At the r²SCAN+rVV10 shifted to the HSE06 gap level, RbCmS2 (P63/mmc) shows a refractive index in the long-wavelength limit of 2.22, an electronic dielectric constant of 4.94, a refractive index n (λ = 589 nm) of 2.34, a long-wavelength birefringence of 0.133, an optical birefringence at 589 nm of 0.181 and an Abbe's number of 13.
At the r²SCAN+rVV10 level, K2ScUSe4 (P2/m) shows a max. atomic-sphere spin moment ms of 2.59 μB.
According to r²SCAN+U, the iron(III) hydrogen pyrophosphate(001) surface (P21/c) (terminated by H over Fe) has a surface energy of 0.70 J/m².
According to DFT (PBEsol), MnSn (P6/mmm) has a current-weighted average electron MFP ⟨ℓ⟩ at 300 K of 3.5 nm and an unsigned degree of spin polarization of the electric current of 0.0 %.
At the r²SCAN+rVV10 level, SrAu2SiSe4 (C2221) (remark: with spin-orbit coupling) shows an E_hull (compound itself excluded from the hull) of 47 meV per atom.
According to r²SCAN+U, CaCrO(AsO4) (C2/c) has a 2p-projected electron count per O site in the occupied bands of 5.1 and a centre of gravity of the occupied O 2p states with respect to the top of the valence band of -4.43 eV.
According to r2SCAN meta-GGA, the V2FePt3(131) surface (Cmmm) (terminated by V2FePt3 over V2FePt3) has a mean in-plane tensile surface stress of 2.2 N/m.
According to HSE06 hybrid DFT, SnHg3Se2Te2 (Fmm2) has a lowest Γ-point phonon frequency excluding acoustic modes (imaginary reported as negative) of 27.45 1/cm.
At the r²SCAN+U shifted to the HSE06 gap level, NaMo2O2(PO4)(P2O7) (P21/c) shows a refractive index in the long-wavelength limit of 1.81, an electronic dielectric constant of 3.27, a refractive index n (λ = 589 nm) of 1.85, a long-wavelength birefringence of 0.085, an optical birefringence at 589 nm of 0.094 and an Abbe's number of 24.
At the r2SCAN meta-GGA level, Y2Ni4Al3 (Cmce) shows a reflectivity at 450 nm of 49 %, a reflectivity at 550 nm of 56 %, a reflectivity at 633 nm of 58 % and a reflectivity at 650 nm of 58 %.
At the r²SCAN with HSE06 band edges level, a K substitutional on Ba (KBa) in barium hexafluorogermanate (R-3m) (remark: further charges may be stable) shows a charge-state transition level (0/-1) referenced to the VBM of 2.03 eV and a charge-state transition level (0/-1) under the CBM of 6.54 eV.
According to DFT (PBEsol), SrSc2TiO6 (P-3m1) has an atomic volume of 12.8 Å3/atom.
At the r²SCAN+U level, SnV3O8 (P1) (at 600 K) shows an upper cut-off frequency enclosing 50% of the integrated spectral thermal conductivity κ(ω) for 100 nm grains of 100 1/cm and an upper cut-off frequency enclosing 90% of the integrated spectral thermal conductivity κ(ω) for 100 nm grains of 313 1/cm.
At the r2SCAN meta-GGA level, Pt4NiCu5 (C2/m) shows a density of states within about 0.2 eV of the Fermi energy of 0.584 states/eV per atom, a spin polarisation near the Fermi level of -28.80 % and a maximum atom-resolved spin moment of 0.992 μB.
According to r²SCAN+U shifted to the HSE06 gap, BaSn2VF8 (P-1) has a calculated absorption edge offset above Eg of 0.29 eV, a photon energy hν at the 10 per micron onset of direct absorption of 3.92 eV, an optical absorption coefficient for vertical transitions at a wavelength of 589 nm of 0.031 per μm and an ideal solar cell efficiency η (thickness L = 0.5 μm, direct absorption) of 10.8 %.
According to r2SCAN meta-GGA, YScCu2 (Amm2) has a Drude plasma energy ħΩ_p of 3.52 eV, an rms electron group velocity at EF of 3.26 ×10⁵ m/s, a resistivity–mean free path product (ρλ) of 13.8 ×10⁻¹⁶ Ω m², a lowest free-carrier plasma energy of 3.12 eV, a maximum plasma frequency of 3.92 eV and a product of resistivity and electron mean free path along the most favourable axis of 11.1 ×10⁻¹⁶ Ω m².
At the r²SCAN+U level, quadruple perovskite TmCu3Mn4O12 shows an atomic volume of 9.5 Å3/atom.
According to HSE06+SOC, holes in chalcopyrite Ga0.5Al0.5P has a peak thermoelectric power factor per relaxation time at 300 K of 18 ×10¹⁰ W/(m K² s), a peak thermoelectric power factor per relaxation time at 600 K of 48 ×10¹⁰ W/(m K² s) and a peak thermoelectric power factor per relaxation time at 900 K of 86 ×10¹⁰ W/(m K² s).
At the r2SCAN meta-GGA level, HfAuGa2 (P4/mmm) shows an asymmetry parameter of the electric field gradient at Hf of 0.00, a principal component of the electric field gradient at the gallium site of 9.19 ×10²¹ V/m² and an asymmetry parameter of the electric field gradient at Ga of 0.09.
At the r2SCAN meta-GGA level, UNi4In (F-43m) shows an In NQCC (absolute value) of 4.38 MHz and a highest In NQR frequency of 0.730 MHz.
According to DFT (PBEsol), Ba2RuSnO6 (P4/mmm) has a C33 of 290.6 GPa, a C44 of 90.99 GPa, a ν_VRH of 0.258, an isotropic aggregate VP of 6.196 km/s, an aggregate shear-wave velocity VS of 3.540 km/s and an elastic Debye temperature θD of 494.9 K.
According to r²SCAN+rVV10, Rb3Sr2PaSe6 (C2/m) has a principal component of the electric field gradient at the strontium site of 2.33 ×10²¹ V/m², an asymmetry parameter of the electric field gradient at Sr of 0.13, a Sr NQCC (absolute value) of 17.2 MHz, a highest Sr NQR frequency of 2.85 MHz, a principal component of the electric field gradient at the protactinium site of 3.27 ×10²¹ V/m² and an asymmetry parameter of the electric field gradient at Pa of 0.05.
According to r2SCAN meta-GGA, the CaFe2O4-type CdRh2O4(001) surface has a VBM depth below vacuum of 5.01 eV.
At the r²SCAN+rVV10 with HSE06 band edges level, orthorhombic TcP3(100)/tetragonal SnO(001) shows a valence band offset ΔEv (positive if lower in SnO) of -0.277 eV and a conduction band offset ΔEc (positive if lower in SnO) of 0.431 eV.